Simulation summary

Al3InP2Sb2 in Cm by HSE06 => energy of mixing from Al2PSb and In2PSb in the Cm structure 16.83 meV/atom